Calculated properties

- LaAg2 (Imma): DFT (r2SCAN) unit cell volume (Z = 4) 293.0 Å³
- o-MAX TiMo₂AlC₂: DFT (LDA) unit cell volume 139.7 Å³, number of atoms in the cell 12, volume per atom 11.64 Å³
- Pd₂Pt₂Ge (No. 6): r²SCAN+SOC volume of the conventional unit cell 79.57 Å³, number of formula units Z 1, volume per atom 15.91 Å³
- Zr₆Ni₂₀P₁₃ (No. 174): DFT (r2SCAN) unit cell volume (Z = 1) 482.0 Å³, volume per atom 12.36 Å³
- Zr₃Cu₄Si₄ (No. 71): DFT (r2SCAN) cell volume V 326.9 Å³, number of formula units Z 2
- Mg₂RhIn₃ (No. 194): DFT (r2SCAN) cell volume 252.4 Å³, number of formula units Z 2
- Cs2RbTiCl6 (C2/m): r²SCAN+U+rVV10 unit-cell volume 647.8 Å³, number of atoms in the cell 20
- CsCl-type MgAg: LAK unit cell volume 38.13 Å³, number of atoms in the cell 2
- LuFeSi (P4/nmm): HISS unit cell volume 98.73 Å³, number of atoms in the cell 6
- TaNbC2 (P-6): PET-MAD-S 1.6 (machine-learned potential) conventional cell volume 146.6 Å³, number of atoms in the cell 12
- VW₃N₄ (No. 44): SevenNet-l3i5 (machine-learned potential) volume of the conventional unit cell (16 atoms) 161.4 Å³
- Hf2Te3Se3 (Pm): rev-vdW-DF2 unit cell volume 215.3 Å³, number of formula units Z 1
- HgIn₂TeSe₃ (No. 8): HSE12 unit cell volume 434.9 Å³, number of formula units Z 2, volume per atom 31.06 Å³
- VSi (No. 198): PET-OMat-S (machine-learned potential) volume of the unit cell (Z = 4) 107.2 Å³
- PtHg (P4/mmm): revTPSS unit cell volume 34.24 Å³, number of atoms in the cell 2
- Pb3CdTe4 (Pmmm): r²SCAN+rVV10+SOC conventional cell volume (8 atoms) 259.0 Å³
- MgCd₃Zn₂Te₅Se (No. 8): DFT (PBEsol) unit cell volume 741.5 Å³, number of formula units Z 2
- Nb₂CSe₂ (No. 164): r²SCAN+D4 conventional cell volume 87.60 Å³, number of formula units Z 1
- HfZrTiNi₂Pd₂As₄ (No. 6): DFT (r2SCAN) unit cell volume (11 atoms) 180.8 Å³
- Pt₄Pd₃ (No. 71): MACE-MPA-0 (machine-learned potential) conventional cell volume 217.1 Å³, number of formula units Z 2
- InGaPSb (Pmm2): DFT (LDA) volume of the unit cell 211.9 Å³, number of formula units Z 2, volume per atom 26.49 Å³
- Zr₆C₂N (No. 136): r²SCAN+rVV10 unit cell volume (18 atoms) 301.1 Å³
- CaGd₂InS (No. 123): DFT (PBEsol) (remark: not the ground state) conventional cell volume (Z = 1) 139.8 Å³, volume per atom 27.96 Å³
- Sr₂Au₂BiP (No. 187): r²SCAN+rVV10 volume of the conventional unit cell (6 atoms) 157.6 Å³